First-principles data

Calculations on MgSc3Hf2N6 (C2/m) with r2SCAN yield a unit-cell volume of 271.4 Å³, a number of atoms in the cell of 24 and a volume per atom of 11.31 Å³.

With r2SCAN-L, we obtain for W$_3$VCN$_3$ (Pmm2, no. 25) a volume of the conventional unit cell (8 atoms) of 79.91 Å³.

Calculations on CrAlO$_2$Cl$_2$ (Pmm2, no. 25) with rVV10 yield a volume of the unit cell of 93.61 Å³ and a number of formula units Z of 1.

Calculations on BiSbSe$_2$Te (R3m, no. 160) with r2SCAN+D3(BJ) yield a cell volume V (hexagonal axes, 15 atoms) of 446.3 Å³.

Calculations on MnCo$_4$AgTe$_2$Se$_6$ (R3m, no. 160) with MACE-MPA-0 (machine-learned potential) yield a unit cell volume (hexagonal axes) of 840.5 Å³ and a number of atoms in the cell of 42.

With r2SCAN+rVV10, we obtain for C$_6$H$_3$O$_2$NCl$_2$ (P$\bar{1}$, no. 2) a unit cell volume (28 atoms) of 345.5 Å³ and a volume per atom of 12.34 Å³.

Calculations on Rb2Hg3Te4 (Ibam) with PBE yield a unit cell volume (36 atoms) of 1412 Å³ and a volume per atom of 39.21 Å³.

With PET-MAD-S 1.6 (machine-learned potential), we obtain for AlIn$_2$BAs$_4$ (Amm2, no. 38) a conventional cell volume (Z = 2) of 365.7 Å³.

With PET-OMat-S (machine-learned potential), we obtain for Y2MnAlO6 (R-3) a cell volume V (hexagonal axes) of 329.7 Å³, a number of formula units Z of 3 and a volume per atom of 10.99 Å³.

With LDA, we obtain for WRh2Al (P4/mmm) a cell volume V (Z = 1) of 54.19 Å³.

Calculations on NiLuSi$_3$ (Cmmm, no. 65) with r2SCANh yield a volume of the conventional unit cell (20 atoms) of 311.2 Å³ and a volume per atom of 15.56 Å³.

With LDA, we obtain for Pb$_3$SnSe$_3$Te (Pm, no. 6) a volume of the unit cell of 225.7 Å³ and a number of atoms in the cell of 8.

Calculations on Al$_6$Cu$_2$AgPt (Cm, no. 8) with HSE06 yield a volume of the conventional unit cell (Z = 2) of 317.8 Å³ and a volume per atom of 15.89 Å³.

Calculations on ZnCdMgS$_3$ (P6$_3$mc, no. 186) with PET-OMAD-S (machine-learned potential) yield a cell volume of 265.2 Å³, a number of atoms in the cell of 12 and a volume per atom of 22.10 Å³.

With r2SCAN, we obtain for ScZrTe3 (R3m) a unit-cell volume (hexagonal axes, 15 atoms) of 458.6 Å³.

Calculations on Mn$_2$BaP$_2$ (I4/mmm, no. 139) with r2SCAN yield a unit cell volume of 213.3 Å³ and a number of atoms in the cell of 10.